CuAgAu2 (I4/mmm) | r2SCAN meta-GGA | ρ × λ (worst axis) 9.26 ×10⁻¹⁶ Ω m²
theta-Al2O3 (C2/m), Ti on Al's site, site 4i at 0.34 0 0.18 | HSE06 hybrid DFT | ZPL position for electron capture by a center of charge +1 3.32 eV | relaxation energy for electron capture in charge state +1 1.27 eV | mean energy of the phonons coupled to electron capture by a center of charge +1 95 meV | HR factor S, lower limit (e⁻ capture, charge state +1) 13.3 | classical activation energy for non-radiative electron capture by a centre of charge +1 0.84 eV | luminescence band maximum for radiative capture of an electron by the defect with charge +1 2.06 eV